r2SCAN + spin-orbit coupling gives Ca2LaNi3Pt6 [R-3m] a Pt orbital moment for magnetization along the a axis of 0.030 μB.
r2SCAN+rVV10 gives C20H32Cl2MnN4O12 [P-1] a C 2p electron count per atom (filled states) of 2.6, a mean energy of the filled carbon 2p states measured from the valence band edge of -6.37 eV, an O 2p electron count per atom (filled states) of 4.9, a mean energy of the filled oxygen 2p states measured from the valence band edge of -5.31 eV, a Cl 3p electron count per atom (filled states) of 5.7 and a mean energy of the filled chlorine 3p states measured from the valence band edge of -2.71 eV.